Simulation summary

Tl₃TbTm₂Se₆ in C2/m, #12 | r²SCAN+rVV10 (remark: 4f levels left out) | energy above the convex hull 0.0 meV/atom | mass density 7.83 g/cm^3 | heat of formation with spin-orbit effects included -1.567 eV atom⁻¹
RbHoSe₂ in R-3m, #166 | r²SCAN+rVV10 (remark: 4f levels left out) | energy above the convex hull 0.0 meV/atom | mass density 5.71 g/cm^3
KGaGeSe₃ in Cmcm, #63 | r²SCAN+rVV10 | energy above the convex hull 86 meV/atom | cohesive energy 3.44 eV atom⁻¹ | mass density 4.44 g/cm^3
FrGeH₃ in Pmn2₁, #31 | r²SCAN+rVV10 | energy above the convex hull 0.0 meV/atom | mass density 4.97 g/cm^3 | heat of formation with spin-orbit effects included -0.193 eV atom⁻¹